Simulation summary

r2SCAN meta-GGA predicts that BaSrPd4In2 (space group P-6m2, No. 187) has a shear modulus of 21.7 GPa, an E of 57.0 GPa, a Poisson ratio (ν) of 0.31, a mass density of 7.33 g/cm3, a bulk modulus of 46.4 GPa and an elastic anisotropy (universal index) of 1.0.
r²SCAN and r²SCAN+rVV10 predicts that minyulite (KAl2(PO4)2(OH)·4H2O) has a largest component of the Pockels tensor of 2.78 pm/V, a largest EO figure of merit n³r of 10.5 pm/V and a largest electro-optic n³r normalised to the permittivity along the field of 1.49 pm/V.
r²SCAN with HSE06's shift predicts that amorphous La–Hf–Nb–O (17.5 at.% La, 9.8 at.% Hf, 7.7 at.% Nb and 65 at.% O) (remark: a learned potential made the glass) has a calculated Tauc bandgap Eg of 4.787 eV and a refractive index n at λ = 633 nm of 2.078.
DFT (PBEsol) gives Fe3Co2 (space group R-3m, No. 166) a mean spin polarisation of the phonon-limited current of 86 %, a phonon-limited current spin polarization P, maximized over direction of 87 %, a magnitude of the mean spin polarization P of the phonon-limited conductivity of 86 % and a minimum eigenvalue of the electron-phonon resistivity tensor ρe-ph at 300 K of 2.36 micro-ohm cm.